{"formula": "spinel ZnGa2O4", "case": "temperature: 300, grain: 20, mass of: Ga, mass: 27.0", "xc": "Boltzmann equation in the hybrid HSE06, with Ga's mass set to 27", "κ_C/(κ_P + κ_C) at T = 300 K (phonon BTE, HSE06, mass substitution on one element) [%]": 4.38, "HSE06-BTE ratio of four-phonon to total scattering for heat-conducting modes at T = 300 K, with the mass of one atomic species altered [%]": 3.1, "phonon mean free path at 50% cumulative lattice thermal conductivity at 300 K (BTE, HSE06, one element's mass changed) [nm]": 102.3, "a-axis phonon thermal conductivity κ_ph at T = 300 K from HSE06 Boltzmann transport with one element's mass artificially changed [W m-1 K-1]": 23.63, "HSE06 phonon thermal conductivity in the b direction at 300 K from Boltzmann transport theory with one element's mass artificially altered [W m-1 K-1]": 23.63, "c-axis lattice thermal conductivity κ_l at T = 300 K from Boltzmann transport with the HSE06 hybrid functional and a modified mass for one element [W m-1 K-1]": 23.63}